DFT results

Within r2SCAN + spin-orbit coupling, Ce1 Cs2 O3 in Cmc2₁ is found to have a valence-band spin splitting of 14 meV and a spin splitting of the conduction band of 10 meV.
Cd1 H5 K2 Rb1 in I4/mcm was studied in r2SCAN + spin-orbit coupling, where its valence-band spin splitting equals 0.00 meV, its spin-splitting parameter α of the valence band equals 0.00 eV Å, its spin splitting of the conduction band equals 0.00 meV and its conduction-band spin-splitting coefficient α equals 0.00 eV Å.
Within r2SCAN + spin-orbit coupling, C₁₀H₁₀Br₂HgN₆O₂ in P-1 is found to have a valence-band spin splitting of 0.00 meV, a spin-splitting parameter α of the valence band of 0.00 eV Å, a spin splitting of the conduction band of 0.00 meV and a conduction-band spin-splitting coefficient α of 0.00 eV Å.
Ag8 As3 S16 Sb5 in P1 was studied in r2SCAN + spin-orbit coupling, where its valence-band spin splitting equals 0.00 meV and its spin splitting of the conduction band equals 8 meV.
Co1 Cs2 Na1 O4 in P2₁/m was studied in r2SCAN + spin-orbit coupling, where its valence-band spin splitting equals 0.00 meV, its spin-splitting parameter α of the valence band equals 0.00 eV Å, its spin splitting of the conduction band equals 0.00 meV and its conduction-band spin-splitting coefficient α equals 0.00 eV Å.
KAl2O2(PO4) in C2/c was studied in r2SCAN + spin-orbit coupling, where its valence-band spin splitting equals 0.00 meV, its spin-splitting parameter α of the valence band equals 0.00 eV Å, its spin splitting of the conduction band equals 0.00 meV and its conduction-band spin-splitting coefficient α equals 0.00 eV Å.
Ca1 O12 Sr3 Ti4 in C2 was studied in r2SCAN + spin-orbit coupling, where its valence-band spin splitting equals 1 meV, its spin splitting of the conduction band equals 0.00 meV and its conduction-band spin-splitting coefficient α equals 0.09 eV Å.
Au7P10I in P-62m was studied in r2SCAN + spin-orbit coupling, where its valence-band spin splitting equals 0.00 meV, its spin-splitting parameter α of the valence band equals 0.12 eV Å, its spin splitting of the conduction band equals 0.00 meV and its conduction-band spin-splitting coefficient α equals 0.23 eV Å.
Within r2SCAN + spin-orbit coupling, Ni2 Rb1 S3 in R-3m is found to have a valence-band spin splitting of 0.00 meV, a spin-splitting parameter α of the valence band of 0.00 eV Å, a spin splitting of the conduction band of 0.00 meV and a conduction-band spin-splitting coefficient α of 0.00 eV Å.
Cs1 K2 Po4 Ta1 in I-42m was studied in r2SCAN + spin-orbit coupling, where its valence-band spin splitting equals 19 meV, its spin-splitting parameter α of the valence band equals 0.35 eV Å, its spin splitting of the conduction band equals 5 meV and its conduction-band spin-splitting coefficient α equals 0.15 eV Å.
Within r2SCAN + spin-orbit coupling, C₁₂H₁₂N₂O₂ in C2/c is found to have a valence-band spin splitting of 0.00 meV, a spin-splitting parameter α of the valence band of 0.00 eV Å, a spin splitting of the conduction band of 0.00 meV and a conduction-band spin-splitting coefficient α of 0.00 eV Å.
Within r2SCAN + spin-orbit coupling, tetragonal barium tungstate is found to have a valence-band spin splitting of 0.00 meV, a spin-splitting parameter α of the valence band of 0.00 eV Å, a spin splitting of the conduction band of 0.00 meV and a conduction-band spin-splitting coefficient α of 0.00 eV Å.